Compound; Symmetry; Case; Functional; Mean IS (vs. InSb) [mm/s]
monoclinic Bi1 Sb2 Sc3; C2/c, #15; Mössbauer hyperfine parameters of 121Sb; r²SCAN+rVV10; 1.33
cubic O12 Sb5 Sm3; I-43m, #217; Mössbauer hyperfine parameters of 121Sb; r²SCAN; -2.87
monoclinic Sb5 Se1 Y6; C2/m, #12; Mössbauer hyperfine parameters of 121Sb; r²SCAN+rVV10; 1.58
monoclinic Ni5 Sb5 Ta3; C2, #5; Mössbauer hyperfine parameters of 121Sb; r²SCAN; 2.01
monoclinic Bi1 Sb2 Sc4 Se1; P2/m, #10; Mössbauer hyperfine parameters of 121Sb; r²SCAN; 1.45
tetragonal Au1 Ir3 Sb4 Sr2; P-4m2, #115; Mössbauer hyperfine parameters of 121Sb; r²SCAN; 1.67
tetragonal Sb8 Sr4 Zn3; I-42m, #121; Mössbauer hyperfine parameters of 121Sb; r²SCAN+rVV10; -0.42
orthorhombic Sb4 Sc3 Zr1; Cmmm, #65; Mössbauer hyperfine parameters of 121Sb; r²SCAN+rVV10; 1.42